DFT results

| crystal | space group | functional | result |
|---|---|---|---|
| BaPtCl6 | P63/m | r²SCAN+rVV10 | unit cell volume 433.9 Å³; number of atoms in the cell 16; volume per atom 27.12 Å³ |
| TiSe (titanium monoselenide) | Pm-3m, #221 | r2SCAN | unit cell volume (2 atoms) 32.78 Å³ |
| Bi2Sb2SeTe5 | Cm, #8 | PET-MAD-S 1.6+D3(BJ) (machine-learned potential) | unit cell volume (20 atoms) 655.9 Å³; volume per atom 32.79 Å³ |
| AlBaHSi | P3m1, #156 | LDA | unit cell volume (Z = 1) 79.57 Å³ |
| SrCd2As2 | P-3m1 | PET-OMat-S (machine-learned potential) | unit cell volume (5 atoms) 132.4 Å³; volume per atom 26.48 Å³ |
| NbS6Zr | Pm, #6 | r²SCAN+D4 | unit cell volume 322.7 Å³; number of formula units Z 2 |
| O8PaScTi2 | I-4, #82 | r2SCAN | unit cell volume (24 atoms) 270.5 Å³ |
| ordered MoS1.75Se0.25 | Pm, #6 | PBE+D3(BJ) | unit cell volume (12 atoms) 210.9 Å³ |